Calculated properties

MoPbF6 (P312), [0001] axis strained uniaxially by -1.5% / HSE06 / calculated VBM–CBM gap: 2.08 eV
CdB2PbO6 (R-3) / HSE06 / calculated VBM–CBM gap: 2.97 eV
PbCdO3 (R-3), at the lattice parameters of CdSnO3 / B1WC / calculated VBM–CBM gap: 1.36 eV
CuMoNbTi (F-43m), -0.5% (001) biaxial strain / HSE06 / calculated VBM–CBM gap: 0.00 eV